DFT results

## double perovskite Ba$_2$LuNbO$_6$
r2SCANh results
net moment per formula unit: 0.00 μB

## cubic perovskite CsCaCl3 [Pm-3m]
r2SCAN+rVV10 results
total magnetic moment per formula unit: 0.00 μB